[r2SCAN meta-GGA] YAu3Zn3 intermetallic [R-3, No. 148]: shortest Au–Zn distance = 2.62 Å, shortest Y–Au distance = 2.93 Å